Calculations on InAlAs2(110) with a TaSi2 overlayer with r2SCAN with HSE06 band edges (remark: this method failed a lab check: a barrier's change between two contacts on one III–V crystal; this method failed a lab check: a barrier's change between two nitrides or other such compounds on Si or Ge) yield an electron barrier of 0.442 eV and a hole barrier of 0.918 eV.
Calculations on Zn2Co12P7 in P-6 with DFT-r2SCAN yield a plasma frequency of 1.66 eV, a rms Fermi velocity of 1.80 ×10⁵ m/s, a resistivity times mean free path of 37.8 ×10⁻¹⁶ Ω m², a lowest plasma frequency of 1.48 eV, a highest plasma frequency of 1.98 eV and a resistivity times mean free path along best axis of 24.4 ×10⁻¹⁶ Ω m².
With DFT-r2SCAN, we obtain for Ga2AgBaSi in Imm2 a mean interband ε2 from 800 to 2500 nm of 26.
Calculations on Er4(Te4O10)(SO4)4 in P-1 with DFT-r2SCAN yield an elastic constant (C24) of -1.8 GPa, an elastic constant (C25) of -3.9 GPa, an elastic constant (C26) of 14.9 GPa, an elastic constant (C34) of -8.1 GPa, an elastic constant (C35) of -4.2 GPa and an elastic constant (C36) of 9.2 GPa.
With r2SCAN+DMFT at 600 K with a fixed double counting, we obtain for CsCl-type MnHg in Pm-3m a daylight transmittance of a metal's 10 nm film by DMFT of 20 %, a paramagnet's gap in DMFT's optics of 0.0 eV, a weight of the conductivity under 0.5 eV by DMFT, as a share of the bands' of 67 %, an absorption coefficient at 5000 nm by DMFT of 24.9 per μm, a reflectance at 5000 nm by DMFT of 82 % and a solar absorptance of a flat surface by DMFT of 36 %. Measurements on MnHg (Pm-3m) find a band gap of 0 eV (metallic, no gap).
Calculations on Heusler SnTiFe2 with DFT-r2SCAN yield a states at Fermi level with spin-orbit coupling of 0.55 per eV per atom.
Calculations on TlHgAuTe2 in P2/c with r2SCAN+rVV10 yield a plasma frequency of 0.51 eV, a rms Fermi velocity of 3.24 ×10⁵ m/s, a resistivity times mean free path of 714 ×10⁻¹⁶ Ω m², a lowest plasma frequency of 0.49 eV, a highest plasma frequency of 0.54 eV and a resistivity times mean free path along best axis of 661 ×10⁻¹⁶ Ω m².
With r2SCAN with HSE06 band edges, we obtain for interstitial Bi in Bi7Ta3O18 in P1 (in the growth that favours it most) (remark: further charges may be stable) a formation energy with Fermi level in mid gap of 1.72 eV.